[DFT-r2SCAN] PdRh2LaB in P4/mmm: bare plasma frequency ωpl = 2.80 eV, RMS Fermi velocity = 6.21 ×10⁵ m/s, ρ·λ = 43.3 ×10⁻¹⁶ Ω m², smallest principal plasma frequency = 2.35 eV, largest principal plasma frequency = 2.99 eV, ρλ along the most favorable axis = 38.1 ×10⁻¹⁶ Ω m²
[DFT-r2SCAN] Pt2AgSe4 in Fd-3m: bare plasma frequency ωpl = 2.83 eV, RMS Fermi velocity = 3.17 ×10⁵ m/s, ρ·λ = 21.7 ×10⁻¹⁶ Ω m²
[r²SCAN+rVV10] Y3CaAs4 in P2/c: bare plasma frequency ωpl = 2.80 eV, RMS Fermi velocity = 4.62 ×10⁵ m/s, ρ·λ = 31.5 ×10⁻¹⁶ Ω m², smallest principal plasma frequency = 2.50 eV, largest principal plasma frequency = 3.01 eV, ρλ along the most favorable axis = 27.7 ×10⁻¹⁶ Ω m²
[DFT-r2SCAN] PtRh5Fe4 in P4/mmm: bare plasma frequency ωpl = 5.08 eV, RMS Fermi velocity = 5.08 ×10⁵ m/s, ρ·λ = 12.8 ×10⁻¹⁶ Ω m², smallest principal plasma frequency = 3.86 eV, largest principal plasma frequency = 5.59 eV, ρλ along the most favorable axis = 9.86 ×10⁻¹⁶ Ω m²
[DFT-r2SCAN] Pt6BaB4 in P-3m1: bare plasma frequency ωpl = 4.11 eV, RMS Fermi velocity = 6.17 ×10⁵ m/s, ρ·λ = 18.7 ×10⁻¹⁶ Ω m², smallest principal plasma frequency = 4.03 eV, largest principal plasma frequency = 4.26 eV, ρλ along the most favorable axis = 17.8 ×10⁻¹⁶ Ω m²
[DFT-r2SCAN] Sn2Sc3Y2 in C2/m: bare plasma frequency ωpl = 1.43 eV, RMS Fermi velocity = 1.83 ×10⁵ m/s, ρ·λ = 46.8 ×10⁻¹⁶ Ω m², smallest principal plasma frequency = 0.67 eV, largest principal plasma frequency = 2.16 eV, ρλ along the most favorable axis = 21.4 ×10⁻¹⁶ Ω m²
[DFT-r2SCAN] Ga2Zn2Pd2Mg in R-3m: bare plasma frequency ωpl = 7.00 eV, RMS Fermi velocity = 11.4 ×10⁵ m/s, ρ·λ = 11.9 ×10⁻¹⁶ Ω m², smallest principal plasma frequency = 4.13 eV, largest principal plasma frequency = 8.06 eV, ρλ along the most favorable axis = 9.18 ×10⁻¹⁶ Ω m²
[DFT-r2SCAN] Al4ScSr in F-43m: bare plasma frequency ωpl = 4.14 eV, RMS Fermi velocity = 5.16 ×10⁵ m/s, ρ·λ = 16.0 ×10⁻¹⁶ Ω m²